Computed values

Q: What does r2SCAN give for Sm3Ir4Sn13 [Pm-3n]?
A: The N(EF) is 0.34 per eV per atom.

Task: estimate the r2SCAN result for Sc3PtAuIn3 [P-6].
Answer: N(EF) 0.53 per eV per atom